First-principles data

r²SCAN+rVV10 run on Sr4Bi2S in Cmce, no. 64 finished: electrons per atom (filled shells, Bi 6s) = 1.8, band centre from the valence band top (filled shells, Bi 6s) = -9.61 eV, electrons per atom (filled shells, Bi 6p) = 4.9, band centre from the valence band top (filled shells, Bi 6p) = -1.03 eV, electrons per atom (filled shells, S 3p) = 5.4, band centre from the valence band top (filled shells, S 3p) = -3.53 eV
r²SCAN+rVV10 run on HgNiPaSe3 in P-1, no. 2 finished: electron mass (at 13° from b) = 1.6 m_e, electron mass (at 13° from the normal to the bc plane) = 3.2 m_e
r²SCAN with HSE06 band edges run on Rb2Bi2(SeO3)3F2 in Cm, no. 8, substitutional N on the O site (N_O), under growth conditions most conducive to the defect, on the 2a site at (0.94, 0, 0.42) finished: formation energy with Fermi level at valence band top (charge 0) = 3.98 eV, formation energy with Fermi level at valence band top (charge -1) = 5.48 eV
r2SCAN meta-GGA run on CaSe2O5 in Pbcn, no. 60 finished: hole mass (along c) = 1.6 m_e, hole mass (along a) = 6.3 m_e, hole mass (along b) = 26 m_e
OFR2 run on In2BiSe in R-3m, no. 166 finished: formation energy = -0.22 eV per atom
r²SCAN+rVV10 run on CsSb2Se4 in P-1, no. 2 finished: bulk modulus = 22 GPa
Boltzmann equation in r²SCAN+rVV10 run on ZnSeO3·H2O in P21/c, no. 14 finished: mean width of the phonons, as a share of their frequency, at 300 K by the Boltzmann equation in r2SCAN = 12.45 %
GLLB-SC run on Al7P6Sb in Cm, -0.75% uniaxial strain along [010] finished: calculated band gap = 1.16 eV